DFT results

Cr₆PtRh₅ (Immm) by PET-OMat-S (machine-learned potential) -> cell volume V 316.4 Å³, number of atoms in the cell 24, volume per atom 13.18 Å³
CrF₆NiRb (Imma) by r²SCAN+U -> unit cell volume (36 atoms) 532.4 Å³, volume per atom 14.79 Å³
Br₃K₄Sb₃ (Cm) by PET-OMAD-S (machine-learned potential) -> unit cell volume 715.3 Å³, number of atoms in the cell 20, volume per atom 35.76 Å³
BiKSeTe (R3m) by LDA -> cell volume (hexagonal axes) 375.5 Å³, number of atoms in the cell 12, volume per atom 31.29 Å³
Fe₄O₁₂Sm₃Tb (P4̄2m) by PBE+U -> unit-cell volume (Z = 1) 234.6 Å³
Cd₃SeTe₂ (P3m1) by PBE+D3 -> unit cell volume 197.5 Å³, number of formula units Z 1, volume per atom 32.91 Å³
ordered ScSe₀.₅S₀.₅ (R3m) by optPBE-vdW -> cell volume (hexagonal axes, 12 atoms) 232.3 Å³
AsCrO₄ (Cmcm) by PET-OMat-S+D3(BJ) (machine-learned potential) (remark: not the ground state) -> unit cell volume (Z = 4) 275.1 Å³, volume per atom 11.46 Å³
alpha-Ta5Si3 (I4/mcm) by r²SCAN+rVV10 -> unit cell volume (Z = 4) 502.1 Å³
BrHgI (P2₁/m) by r²SCAN+D4 -> unit cell volume 222.5 Å³, number of formula units Z 2
In₂RhSm (Cmcm) by PBE -> unit cell volume 362.1 Å³, number of atoms in the cell 16, volume per atom 22.63 Å³
PdCu2Cd2 (R-3m) by r2SCAN -> cell volume (hexagonal axes, 15 atoms) 233.8 Å³